Calculated properties

With r²SCAN, we obtain for La3Y3In2GaGe3 in C2 a mean separation ⟨d⟩ between gallium and its 2 closest neighbors of 2.653 Å and a mean separation ⟨d⟩ between indium and its 2 closest neighbors of 2.796 Å.
With HSE, we obtain for InGaAl4N3P3 in Cm a mean separation ⟨d⟩ between gallium and its 2 closest neighbors of 2.065 Å and a mean separation ⟨d⟩ between indium and its 2 closest neighbors of 2.187 Å.